cubic PtBeSi in F-43m was studied in r²SCAN, where its formation energy equals -0.5 eV/atom.